First-principles data

compound  space group  method  ρλ along the worst axis [×10⁻¹⁶ Ω m²]
LaAuAl  Imm2  DFT (r2SCAN)  24.9
Au5In2Ge  P1  DFT (r2SCAN)  17.1
W8Mo  I4/mmm  DFT (r2SCAN)  9.27
RaOsO3  P6_3/mmc  DFT (r2SCAN)  90.7
Ag5Au  P-62m  DFT (r2SCAN)  10.5
Ba6Rh2IBr3  C2/m  r2SCAN+rVV10  297
Zr3Zn11  Immm  DFT (r2SCAN)  21.8
Ca6Mg3Ag  P21/m  DFT (r2SCAN)  26.4